| compound | space group | system | method | remark | result |
|---|---|---|---|---|---|
| In5As3SO2 | Pmm2, #25 | +0.8% [100] uniaxial strain | r2SCAN | - | E_strain 0.409 meV atom⁻¹; uniaxial stress σ (positive in tension) 0.620 GPa |
| 1:2 ordered perovskite Ba3CaTa2O9 | - | shear strain of +3% between the [1-100] and [11-20] directions | r2SCAN | - | E_strain 3.451 meV atom⁻¹; shear stress 2.504 GPa |
| zircon-type BiVO4 | - | -1.6% (001) biaxial strain | PBEsol | - | E_strain 4.531 meV atom⁻¹; mean in-plane stress (negative in compression) -3.300 GPa |
| chalcopyrite-type ZnSiP2 | - | +0.5% (001) biaxial strain | r2SCAN | - | E_strain 0.409 meV atom⁻¹; mean in-plane stress (negative in compression) 0.742 GPa |
| α-ZnP2 | P43212 | +1.5% shear strain between [001] and [100] | PBEsol | - | E_strain 0.636 meV atom⁻¹; shear stress 0.704 GPa |
| ScInS2 | R3m, #160 | -1.2% (0001) biaxial strain | BLYP | - | E_strain 2.294 meV atom⁻¹; mean in-plane stress (negative in compression) -1.232 GPa |
| Pb3SnS4 | C2/c, #15 | -1% [001] uniaxial strain | PET-OMat-S (machine-learned potential) | - | E_strain 0.412 meV atom⁻¹; uniaxial stress σ (positive in tension) -0.500 GPa |
| tetrataenite (NiFe) | - | shear strain of +3.38% between the [001] and [100] directions | EAM (force field) | - | E_strain 12.18 meV atom⁻¹; shear stress 11.15 GPa |
| Pt3In2 | P63/mmc, #194 | uniaxial [1-100] strain of -3%, laterally clamped | PET-OMat-S (machine-learned potential) | - | E_strain 14.19 meV atom⁻¹; uniaxial stress σ (positive in tension) -8.230 GPa |
| chalcopyrite AgAlSe2 | - | +2% [100] uniaxial strain | PBEsol | - | E_strain 1.068 meV atom⁻¹; uniaxial stress σ (positive in tension) 0.726 GPa |
| Cd5Hg2STe6 | Cm | +1.2% biaxial strain in the (001) plane | PBEsol | - | E_strain 1.413 meV atom⁻¹; mean in-plane stress (negative in compression) 0.623 GPa |
| zircon (ZrSiO4) | - | +2% (110) biaxial strain | PET-OMat-S+D3(BJ) (machine-learned potential) | - | E_strain 8.189 meV atom⁻¹; mean in-plane stress (negative in compression) 5.863 GPa |
| SnGeSTe | Pm | -1% biaxial strain in the (100) plane | optB86b-vdW | - | E_strain 1.223 meV atom⁻¹; mean in-plane stress (negative in compression) -0.689 GPa |
| ilmenite-type ZnSiO3 | R-3 | +3.6% uniaxial strain along [0001] | rigid-ion Morse (force field) | - | E_strain 12.29 meV atom⁻¹; uniaxial stress σ (positive in tension) 11.86 GPa |
| tetragonal InTe | - | -0.8% (100) biaxial strain | r2SCAN | - | E_strain 0.657 meV atom⁻¹; mean in-plane stress (negative in compression) -0.404 GPa |
| AgAuSn8 | C222, #21 | -1% (100) biaxial strain | HSE06 | doubtful | E_strain 1.334 meV atom⁻¹ |
| Pb7SnS6Se2 | P2/m, #10 | +1.5% (100) biaxial strain | MACE-MPA-0 (machine-learned potential) | - | E_strain 3.195 meV atom⁻¹; mean in-plane stress (negative in compression) 1.214 GPa |
| Sc2SbAsO6 | R3m, #160 | +0.8% (10-10) biaxial strain | r2SCAN | - | E_strain 0.759 meV atom⁻¹; mean in-plane stress (negative in compression) 1.031 GPa |
| GaAl2As3 | P3m1 | +1% biaxial strain in the (10-10) plane | GFN1-xTB (tight binding) | - | E_strain 1.541 meV atom⁻¹; mean in-plane stress (negative in compression) 1.084 GPa |
| In4NAs2Sb | R3m, #160 | -1% [0001] uniaxial strain | PET-OMat-S (machine-learned potential) | - | E_strain 0.729 meV atom⁻¹; uniaxial stress σ (positive in tension) -0.845 GPa |
| B3As2Sb | Imm2 | +1.2% biaxial strain in the (010) plane | PBEsol | - | E_strain 4.101 meV atom⁻¹; mean in-plane stress (negative in compression) 3.633 GPa |
| MgHgS2 | R-3m | -0.5% biaxial strain in the (0001) plane | WC | - | E_strain 0.286 meV atom⁻¹; mean in-plane stress (negative in compression) -0.394 GPa |
| NaAgGa2Te4 | I-4, #82 | -2.25% (001) biaxial strain | PBEsol | - | E_strain 3.215 meV atom⁻¹; mean in-plane stress (negative in compression) -0.742 GPa |
| ordered MgS0.25Se0.5Te0.25 | C222, #21 | -1.6% [001] uniaxial strain | PBEsol | - | E_strain 0.464 meV atom⁻¹; uniaxial stress σ (positive in tension) -0.330 GPa |
| CoAsO4 | C2/m, #12 | (100) biaxial strain, ε∥ = +2.4%, ε⊥ = 0 | rVV10 | - | E_strain 16.94 meV atom⁻¹; mean in-plane stress (negative in compression) 10.03 GPa |
| Sc2GaSb | Cmcm | -1.2% uniaxial strain along [001] | CHGNet 0.3.0 (machine-learned potential) | - | E_strain 0.278 meV atom⁻¹; uniaxial stress σ (positive in tension) -0.265 GPa |
| ilmenite-type ZnSnO3 | - | +3% (0001) biaxial strain | SevenNet-l3i5 (machine-learned potential) | - | E_strain 20.57 meV atom⁻¹; mean in-plane stress (negative in compression) 8.976 GPa |
| CdCN2 | R-3m | +3.6% shear strain between [11-20] and [1-100] | r²SCAN+D3(BJ) | - | E_strain 1.613 meV atom⁻¹; shear stress 1.099 GPa |
| monoclinic wolframite-type CuWO4 | - | +3% (010) biaxial strain | r2SCAN | not the ground state; doubtful: two programs disagree under PBEsol | E_strain 12.15 meV atom⁻¹; mean in-plane stress (negative in compression) 5.685 GPa |
| BaCaCuZn4Ge3 | P-4m2, #115 | -1.5% (001) biaxial strain | PET-OMat-S (machine-learned potential) | - | E_strain 1.723 meV atom⁻¹; mean in-plane stress (negative in compression) -0.970 GPa |
| CaZnSiGeN4 | I-4 | +2% biaxial strain in the (001) plane | PET-OMAD-S+D3(BJ) (machine-learned potential) | - | E_strain 2.972 meV atom⁻¹; mean in-plane stress (negative in compression) 2.233 GPa |
| chalcopyrite CdSiAs2 | - | +2% (100) biaxial strain | PET-MAD-S 1.6 (machine-learned potential) | - | E_strain 5.261 meV atom⁻¹; mean in-plane stress (negative in compression) 1.724 GPa |